Calculated properties

Within rigid-ion Morse (force field), a (100)-oriented surface of ZnMg2O3 in C2/m, no. 12 (19.2 Å film) is found to have a γ_surf of 1.06 J/m2. Within PBEsol, a (11-20)-oriented surface of 2H-CoAgO2 (5.7 Å film) is found to have a γ_surf of 1.52 J/m2. A (110)-oriented surface of In3Zr in I4/mmm, no. 139 was studied in r2SCAN+rVV10, where its γ_surf equals 1.34 J/m2. A (331)-oriented surface of Mg2LuLa in Fm-3m, no. 225 was studied in r2SCAN, where its γ_surf equals 1.05 J/m2. A (0001)-oriented surface of Bi2Ti3CsSb3 in P6_3/mmc, no. 194 (another cut) was studied in r2SCAN+rVV10, where its γ_surf equals 0.37 J/m2. Within r2SCAN, the (111) surface of YNiC2 in Amm2 (no spin) is found to have a γ_surf of 1.50 J/m2. Within PBEsol, a (11-20)-oriented surface of PtPdSbI in P3m1, no. 156 (8.5 Å film) (remark: doubtful: it includes the strain energy of another functional's geometry) is found to have a γ_surf of 0.50 J/m2. Within optB86b-vdW, a (010)-oriented surface of BaNCSCl in P2_1/m, no. 11 (9.1 Å film) (remark: doubtful: it includes the strain energy of another functional's geometry) is found to have a γ_surf of 0.42 J/m2.